At the r2SCAN+rVV10 level, L10 PdNi (P4/mmm) shows an electronic density of states near the Fermi level (within about 0.2 eV) of 1.256 states/eV per atom, a mean carrier speed at the Fermi energy of 3.310 10⁵ m/s, a spin polarization near the Fermi level of -77.61 % and a largest local spin magnetic moment μ_spin of 0.949 μ_B. According to PET-OMAD-S (machine-learned potential), K4HgP2 (R-3m) has a mean κ_lat (T = 300 K) of 0.927 W m-1 K-1, a lattice thermal conductivity perpendicular to the c axis at 300 K of 0.896 W m-1 K-1, a c-axis lattice thermal conductivity at 300 K of 0.991 W m-1 K-1 and a direction-averaged lattice contribution to the thermal conductivity at 300 K with every element isotopically pure of 0.929 W m-1 K-1. According to r²SCAN, CoNi3P12 (R-3) has an E_form of -0.4 eV atom⁻¹. According to HSE, pyrite-type PtN2 has a computed smallest direct band-gap energy E_g,dir of 2.73 eV. At the r²SCAN level, DyBi2O4I (P4/mmm) (remark: 4f moments left out) shows a total magnetic moment per atom of 0.0 μB/atom. At the HSE level, Zn2SnSe4 (I-4) shows a mean atomic volume of 26 Å3/atom. According to PET-OMAD-S (machine-learned potential), ordered Ge0.25Si0.75 (P3m1) has a Hill shear modulus of 48.32 GPa, an E_Hill of 121.4 GPa, an elastic stiffness constant C11 of 150.7 GPa, an elastic stiffness constant C12 of 55.41 GPa, an elastic stiffness constant C13 of 38.24 GPa and an elastic stiffness constant C33 of 181.4 GPa. At the PBE0 level, Ca6Zr5TiF36 (P-3m1) shows a mean atomic volume of 19 Å3/atom. According to GGA-PBE, CaPd2P2 (I4/mmm) has an electronic density of states near the Fermi level (within about 0.2 eV) of 0.359 states/eV per atom. According to the Wannier-Mott model (on r2SCAN's masses and permittivity), RbCu3Te2 (C2/m) has an a_exc (Wannier-Mott) of 35.4 Å and an exciton binding energy E_b (Wannier–Mott model) of 0.025 eV. According to r²SCAN, Ca2SnN2 (Cmce) has a total magnetic moment per atom of 0.0 μB/atom. According to r²SCAN, Nb4CoBe (I422) has a mass density of 8.06 g/cm^3, a cohesive energy of the solid of 5.80 eV atom⁻¹ and an electronic DOS g(E_F) of 0.853 per eV per atom. According to r²SCAN, KLiTiS3 (C2/c) has a mass density of 2.38 g/cm^3, a signed distance to the hull of all other phases (positive above) of -1 meV/atom and a cohesive energy of the solid of 4.24 eV atom⁻¹. As measured, unstrained AlSb (zincblende, F-43m) has a bulk modulus of 58.2 GPa. According to GGA-PBEsol, AlSb (F-43m) (-1.5% uniaxial strain along [110]) has a B_0 of 56 GPa. According to GGA-PBEsol, CuAu-ordered GaAlN2 (P-4m2) (+0.5% biaxial strain in the (001) plane) has a θ_D from the mean sound velocity of 722.0 K. According to r²SCAN, ScMgPt (Pnma) has a total magnetic moment per atom of 0.0 μB/atom. According to GGA-PBE, Sr2ErRuO6 (P21/c) has a mass density of 6.50 g/cm^3 and a signed distance to the hull of all other phases (positive above) of -16 meV/atom. At the r2SCAN+rVV10 level, TiMnNiSb (P4/nmm) shows a mass density of 7.90 g/cm^3, a signed distance to the hull of all other phases (positive above) of 137 meV/atom, a cohesive energy of the solid of 4.35 eV atom⁻¹ and an electronic DOS g(E_F) of 0.46 per eV per atom. According to r2SCAN+U, FeVF4 (Cmmm) has a total magnetic moment per atom of 0.2 μB/atom. According to PET-OMAD-S (machine-learned potential), CdZnS2 (P3m1) has a mean atomic volume of 22 Å3/atom. According to GGA-PBEsol, Ti2CdC (P6_3/mmc) has a mean atomic volume of 15 Å3/atom. According to r2SCAN with independent particles and r2SCAN's gap, MgCdSn2P4 (I-4) has an ε_∞ (IPA) of 9.60 and a spread in the absorption edge across light polarizations of 0.06 eV. According to LDA (VWN), a sheet of VSSe (two layers, parallel, Se over Se) has an electronic density of states near the Fermi level (within about 0.2 eV) of 0.826 states/eV per atom and a largest local spin magnetic moment μ_spin of 0.000 μ_B. Experimentally, unstrained TaC (Fm-3m) has a resistivity of 25 μΩ cm (298 K) and an electron–phonon coupling constant of 0.62. Experimentally, unstrained TaC (NaCl type, Fm-3m) has a resistivity of 30 μΩ cm. At the r²SCAN level, rock-salt TaC (+0.8% (001) biaxial strain) shows a lowest ω_opt(Γ) (< 0 if imaginary) of 512.9 cm⁻¹, a ρ_ab (phonon-limited, 300 K) of 23.64 uOhm cm, a 300 K lattice-scattering resistivity along c of 19.12 uOhm cm, a λ of 1.056 and an electron mean free path at 300 K of 3.320 nm.